Na3ScBr6 [P-31c]
functional: r²SCAN+rVV10
sodium phonon band centre: 147 cm⁻¹
scandium phonon band centre: 213 cm⁻¹
bromine phonon band centre: 95 cm⁻¹

SrGeSe2 [Pmc21]
functional: r²SCAN+rVV10
strontium phonon band centre: 115 cm⁻¹
germanium phonon band centre: 137 cm⁻¹
selenium phonon band centre: 129 cm⁻¹

Fe3Al2B2 [Cmmm, orthorhombic]
functional: DFT-r2SCAN
iron phonon band centre: 238 cm⁻¹
aluminum phonon band centre: 297 cm⁻¹
boron phonon band centre: 616 cm⁻¹

TmPS [Pnma, orthorhombic]
functional: DFT-r2SCAN
⟨ω_ph⟩: 215 cm⁻¹
Debye temperature θ_D from the average phonon frequency: 412 K
largest frequency gap in the phonon band structure: 24 cm⁻¹
ZPE: 39.9 meV/atom
heat capacity per unit mass at constant volume and 298 K: 0.291 J/g·K

Cu6TaVS8 [P-4m2, tetragonal]
functional: DFT-r2SCAN
copper phonon band centre: 135 cm⁻¹
tantalum phonon band centre: 165 cm⁻¹
vanadium phonon band centre: 323 cm⁻¹
sulfur phonon band centre: 279 cm⁻¹

Ba2TaMoN5 [Cmc21]
functional: DFT-r2SCAN
barium phonon band centre: 105 cm⁻¹
tantalum phonon band centre: 154 cm⁻¹
molybdenum phonon band centre: 271 cm⁻¹
nitrogen phonon band centre: 480 cm⁻¹

CuScSnS4 [Imma, orthorhombic]
functional: DFT-r2SCAN
⟨ω_ph⟩: 206 cm⁻¹
Debye temperature θ_D from the average phonon frequency: 396 K
largest frequency gap in the phonon band structure: 0 cm⁻¹
ZPE: 38.4 meV/atom
heat capacity per unit mass at constant volume and 298 K: 0.447 J/g·K

RhNbO4 [I41md]
functional: DFT-r2SCAN
rhodium phonon band centre: 250 cm⁻¹
niobium phonon band centre: 223 cm⁻¹
oxygen phonon band centre: 470 cm⁻¹